DFT results

[HSE06 hybrid DFT] BaCaF4 [P4/mmm]: electronic permittivity = 2.19, refractive index = 1.48, birefringence = 0.009, reflectance below the gap = 0.037, electronic polarisability = 6.69 Å³ per formula unit
[r2SCAN+rVV10] Ba2Mg2Sb2O [P63/mmc]: mean Bader basin volume (Ba) = 28.4 Å³, mean Bader basin volume (Mg) = 7.0 Å³, mean Bader basin volume (Sb) = 54.7 Å³, mean Bader basin volume (O) = 17.8 Å³
[r2SCAN meta-GGA] Sc-Cu-Zn compound Sc2CuZn3 [Pmm2]: width of hyperbolic range = 0.00 eV, mean interband ε2 from 800 to 2500 nm = 35
[LC-ωPBE] Pr2Te4O11 [C2/c], on the r2SCAN structure (remark: 4f levels left out): theoretical least direct gap = 10.00 eV
[r2SCAN meta-GGA] Y-Pd-Ga-Al compound Y2Pd3GaAl4 [P-4m2]: shear modulus = 26.1 GPa, Young's modulus = 72.5 GPa, Poisson ratio = 0.39, density = 6.06 g/cm³, hydrostatic bulk modulus = 109 GPa, universal anisotropy index = 1.1
[r2SCAN+U+rVV10] calcium lead manganese bromide CaPbMnBr6 [P-31c]: mean Bader basin volume (Ca) = 13.6 Å³, mean Bader basin volume (Pb) = 25.6 Å³, mean Bader basin volume (Mn) = 12.3 Å³, mean Bader basin volume (Br) = 38.4 Å³
[OFR2] rock-salt NaF [Fm-3m]: TO phonon at Γ = 264 cm⁻¹ [experimental value: zone-centre TO phonon 246 cm⁻¹ (far-infrared spectroscopy)]
[HSE06 hybrid DFT] FeRu2(CO)6Cl6·8H2O [P-1]: sizes of the largest moments within atomic spheres (Fe) = 3.52 μB